DFT results

## GaZn3Mn4Ge4 (Amm2)
PET-OMat-S (machine-learned potential) results
unit cell volume: 360.6 Å³
number of formula units Z: 2
volume per atom: 15.03 Å³

## Tl2MnSr2O6 (I4/mmm)
PBE+U results
unit cell volume (22 atoms): 330.7 Å³

## L12 Pt3Ti
LDA results
unit cell volume (4 atoms): 57.97 Å³

## ZnCu2SiSe4 (P1)
GGA-PBEsol results
unit cell volume (16 atoms): 333.1 Å³

## Sc6PS3 (P2_1/m)
r²SCAN results
unit cell volume: 386.0 Å³
number of atoms in the cell: 20

## α-GeSe
r²SCAN+rVV10 results
unit cell volume (8 atoms): 190.2 Å³

## PtCo4Ir3 (P4mm)
r²SCAN results
remark: doubtful
unit cell volume: 103.0 Å³
number of atoms in the cell: 8
volume per atom: 12.87 Å³

## delafossite CuFeO2 (R-3m)
r²SCAN+U results
unit cell volume (hexagonal axes, Z = 3): 137.5 Å³
volume per atom: 11.46 Å³